[r2SCAN+rVV10] CuPS4 (C2/c): elastic constant (C11) = 99.9 GPa, elastic constant (C12) = 8.6 GPa, elastic constant (C13) = 24.0 GPa, elastic constant (C22) = 12.6 GPa, elastic constant (C23) = 8.7 GPa, elastic constant (C33) = 19.5 GPa
[r2SCAN+rVV10] monoclinic RuBi4Br2 (C2/m, monoclinic): shear modulus = 7.1 GPa, Young's modulus = 19.1 GPa, Poisson ratio = 0.34, density = 8.28 g/cm³, hydrostatic bulk modulus = 18.2 GPa, universal anisotropy index = 19
[PBEsol + spin-orbit coupling] Mo2RhPt (Pmm2): plasma energy (a) = 6.8 eV, plasma energy (b) = 5.6 eV, plasma energy (c) = 4.6 eV
[r2SCAN meta-GGA] LaRhIrO6 (P-31c): rms displacement at 298 K (La, c) = 0.073 Å, rms displacement at 298 K (La, perpendicular to c) = 0.093 Å, rms displacement at 298 K (Rh, c) = 0.079 Å, rms displacement at 298 K (Rh, perpendicular to c) = 0.066 Å, rms displacement at 298 K (Ir, c) = 0.078 Å, rms displacement at 298 K (Ir, perpendicular to c) = 0.065 Å
[r2SCAN meta-GGA] rhombohedral CaTiAs2 (R-3m, rhombohedral): density = 4.67 g/cm³, energy above competing phases = -10 meV/atom, cohesive energy = 4.31 eV/atom, states at Fermi level = 0.20 per eV per atom
[r2SCAN meta-GGA] ScAl3Se6 (P-31c): formation energy = -1.25 eV/atom
[r2SCAN meta-GGA] ScNb0.25Ta0.75O4 (P2/c, monoclinic), chemically disordered alloy: mixing energy = 0.0 meV/atom, interaction parameter = -0.001 eV per shared site, density = 6.37 g/cm³, volume above Vegard's law = 0.0 %
[r2SCAN meta-GGA] BaSr4Zn5 (P4/mmm): volume = 30.2 Å³/atom
[r2SCAN meta-GGA] tetragonal Ta3Ni4 (I4/mmm, tetragonal): electrons per atom (filled shells, Ta 5d) = 4.1, band centre from the Fermi level (filled shells, Ta 5d) = -2.91 eV, electrons per atom (filled shells, Ni 3d) = 8.8, band centre from the Fermi level (filled shells, Ni 3d) = -2.28 eV
[HSE06, without spin-orbit coupling] orthorhombic Li2SiO3 (Cmc2_1, orthorhombic): calculated band gap in the photodiode = 7.17 eV
[r2SCAN meta-GGA] monoclinic La2AuGa2 (C2/m, monoclinic): permittivity at 633 nm (ε1) = -0.45, permittivity at 633 nm (ε2) = 18
[r2SCAN meta-GGA] monoclinic K2FeNp3O12 (C2/m, monoclinic): energy above hull = 84 meV/atom, cohesive energy = 5.56 eV/atom, density = 5.59 g/cm³, formation energy with spin-orbit coupling = -2.635 eV/atom